Task: estimate the DFT (r2SCAN) result for a (10-10) film of Mn3Cu4Ge2 (film thickness ~12 Å, plane indexed on the ordered lattice).
Answer: net magnetic moment μ 1.2 μ_B/atom

Task: estimate the DFT (r2SCAN) result for rhombohedral GdAl3 in R-3m, rhombohedral.
Answer: mean Bader atomic volume of gadolinium 18.6 Å^3 and mean Bader atomic volume of aluminum 20.0 Å^3